DFT results

According to r2SCAN, Pd2HfSb [P6_3/mmc, No. 194] has an absorption cross section per unit volume of a small sphere in water from 400 to 700 nm of 12 μm²/μm³ and an absorption cross section per unit volume of a small sphere in water from 700 to 1350 nm of 6.0 μm²/μm³.

According to r2SCAN, ScCrRu4Ga2 [P4/mmm] has a resistivity × MFP, worst axis of 22.4 ×10⁻¹⁶ Ω m².

According to r2SCAN, AgCu4(AsO4)3 [C2/c, No. 15] has a vibrational contribution to the free energy at 50 K of 68 meV/atom, a vibrational contribution to the free energy at 100 K of 65 meV/atom, a vibrational contribution to the free energy at 200 K of 54 meV/atom, a vibrational contribution to the free energy at 298 K of 35 meV/atom, a vibrational contribution to the free energy at 600 K of -58 meV/atom and a vibrational contribution to the free energy at 1000 K of -236 meV/atom.

According to r2SCAN with HSE06 band edges, the P vacancy in ordered GaSb0.5P0.5 [I-42d, No. 122] (under the most favorable growth conditions for the defect) has a formation energy at the VBM for charge state +3 of 2.14 eV, a formation energy at the VBM for charge state +2 of 2.07 eV, a formation energy at the VBM for charge state +1 of 1.71 eV, a formation energy at the VBM for charge state 0 of 2.39 eV, a formation energy at the VBM for charge state -1 of 2.55 eV and a formation energy at the VBM for charge state -2 of 3.96 eV.

At the r2SCAN+rVV10 level, PtTeCl [P42/mmc] shows a distance between the nearest platinum and chlorine atoms of 2.47 Å and a distance between the nearest platinum and tellurium atoms of 2.58 Å.

According to HSE06 + spin-orbit coupling, Bi3CuS5 [C2/m, No. 12] has an electrical conductivity per relaxation time σ/τ of the undoped material in its most conductive direction at room temperature of 0.0034 ×10¹⁸ per Ω m s, an electrical conductivity per relaxation time σ/τ of the undoped material in its most conductive direction at 600 K of 0.28 ×10¹⁸ per Ω m s, an electrical conductivity per relaxation time σ/τ of the undoped material in its most conductive direction at 900 K of 1.5 ×10¹⁸ per Ω m s, an intrinsic conductivity per relaxation time σ/τ at room temperature along the second most conductive axis of 0.0014 ×10¹⁸ per Ω m s, an intrinsic conductivity per relaxation time σ/τ at 600 K along the second most conductive axis of 0.12 ×10¹⁸ per Ω m s and an intrinsic conductivity per relaxation time σ/τ at 900 K along the second most conductive axis of 0.65 ×10¹⁸ per Ω m s.

At the r2SCAN+rVV10 level, C29H29NO8S2 [P1, No. 1] shows an elastic stiffness C45 of 0.5 GPa, an elastic stiffness C46 of 0.0 GPa and an elastic stiffness C56 of -0.8 GPa.

According to r2SCAN, mercuric molybdate (HgMoO4) [C2/c, No. 15] has a static relative permittivity of 11.6.

At the r2SCAN level, the (110) surface of ytterbium hexaboride (YbB6) [Pm-3m, No. 221] (YbB2 termination above 2 B and, on the other side, 2 B termination above 2 B) shows an average surface energy of the two slab faces of 2.54 J/m² and a mean tensile surface stress averaged over in-plane directions of 1.1 N/m.

At the r2SCAN+rVV10 level, GeP2Se6 [R3, No. 146] shows a single-layer thickness (outermost atoms, center to center) of 3.35 Å, a monolayer strain on release from the crystal of 0.2 %, an interlayer distance in the bulk crystal of 6.61 Å and a minimum interatomic separation between neighbouring layers of 3.80 Å.

According to r2SCAN with HSE06 band edges, a F self-interstitial in RbHfF5 [Cmce, No. 64] (under the most favorable growth conditions for the defect) has a formation energy at the VBM for charge state 0 of 1.96 eV and a formation energy at the VBM for charge state -1 of 4.68 eV.

According to r2SCAN, NbGa3 on Si(111) has a specific interface energy γi of 1.12 J/m².

At the r2SCAN+rVV10 level, CuAu3(100)/rhombohedral CuAlO2(01-12) (remark: this method failed a lab check: work of separation) shows a work of separation of 1.15 J/m².

According to LAK, HfPtPd2 [I4/mmm, No. 139] has a DOS within ~0.2 eV of EF of 0.379 states/eV per atom and an average vF of 5.377 10⁵ m/s.

At the r2SCAN level, ordered Sr0.8Ca0.2Au [P4/mmm, No. 123] shows an orbital-resolved DOS at EF for Sr 4d (eV⁻¹ per Sr atom) of 0.84, an orbital-resolved DOS at EF for Ca 3d (eV⁻¹ per Ca atom) of 0.65 and an orbital-resolved DOS at EF for Au 5d (eV⁻¹ per Au atom) of 0.048.

According to PBEsol, WIr2Co [Cmcm, No. 63] has an atomic volume of 13.4 Å³/atom.

According to r2SCAN+U, Na3MgMn2O6 [P1, No. 1] has an AFM ordering temperature (TN) of 39 K, a mean-field critical temperature of 101 K and a TCW of 51 K.

According to r2SCAN + spin-orbit coupling, hole-type charge carriers in GST-124 (GeSb2Te4) [R3m, No. 160] (remark: The undoped crystal's own electrons and holes change the coefficient by 10 μV/K or more up to 10¹⁹ per cm³ at 300 K, up to 10²⁰ at 600 K and up to 10²⁰ at 900 K, and the second set's often at heavier doping and lower temperature too. Those values hang on the overlap, and on giving electrons and holes the same relaxation time. r2SCAN can close a real gap. HSE06 gives these bands no gap) has a highest power factor normalised by the relaxation time at room temperature of 7.1 ×10¹⁰ W/(m K² s), a highest power factor normalised by the relaxation time at 600 K of 18 ×10¹⁰ W/(m K² s) and a highest power factor normalised by the relaxation time at 900 K of 27 ×10¹⁰ W/(m K² s).

At the r2SCAN+rVV10 level, Cs2CuI2Cl4 [I4/mmm, No. 139] shows a magnetic moment per atom of 0.11 μB/atom.

At the r2SCAN level, Zr5Si2Sb [I4/mcm] shows an optical reflectivity R at 450 nm of 44 %, an optical reflectivity R at 550 nm of 46 %, an optical reflectivity R at 633 nm of 45 % and an optical reflectivity R at 650 nm of 45 %.

According to r2SCAN with HSE06 band edges, N on O's site in Dy2OS2 [Pnma] (in the growth that favours it most) has a defect formation energy E^f for a mid-gap Fermi level of 1.04 eV.

According to r2SCAN+rVV10 with HSE06 band edges, a TbHg(110)/Te(10-10) stack (remark: this method failed a lab check: a barrier's change between two metals on one substrate; 4f levels left out) has an n-type barrier height of 0.19 eV and a p-type barrier height of 0.22 eV.

According to SG4, HfTaC2 [P4/nmm] has a DOS within ~0.2 eV of EF of 0.271 states/eV per atom.

According to r2SCAN, Ta6MnRu [I4/mmm, No. 139] has a bare Drude plasma energy of 5.65 eV, a lowest bare plasma energy over all polarisations of 4.14 eV, a lowest plasmon energy ħω_pl of 22.11 eV, a plasmonic figure of merit −ε′/ε″ at 633 nm of 0.00, an αs (opaque sample) of 38 % and a luminous transmittance T_lum for a 10 nm thin film of 19 %.